1. LaMgRu in Cmce, orthorhombic: r²SCAN K0 53 GPa
2. BaCu3P3 in Pm-3n, cubic: r²SCAN K0 87 GPa
3. Ca2TeS in P63/mmc, hexagonal: r²SCAN+rVV10 K0 51 GPa
4. lithium orthovanadate in Pmn21, orthorhombic: r²SCAN+rVV10 K0 72 GPa
5. FeNi7 in Fm-3m, cubic: r²SCAN K0 215 GPa
6. ZrSiTe4 in Cmc21, orthorhombic: r²SCAN+rVV10 K0 30 GPa
7. Na3WO3F3 in R3, rhombohedral: GGA-PBEsol K0 47 GPa
8. C18H24CdN10O6 in P-1, triclinic: r²SCAN+rVV10 K0 19 GPa
9. Y3N2S in P-3m1, trigonal: GGA-PBEsol K0 140 GPa
10. ScZrAg6 in Pmm2, orthorhombic: r²SCAN K0 109 GPa
11. cesium 5-azidotetrazolate in P212121, orthorhombic: r²SCAN K0 12 GPa
12. MnGa2SeS3 in P1, triclinic: r²SCAN K0 43 GPa
13. Cs2Hg3I8·H2O in Cm: r²SCAN+rVV10 K0 12 GPa
14. Ti6SnGeN2 in Amm2, 1 + 1 superlattice: SevenNet-0 (machine-learned potential) K0 145 GPa
15. LiNbO3-type magnesium metastannate: r²SCAN K0 177 GPa
16. Co2FeO4 in Imma: r²SCAN+U K0 186 GPa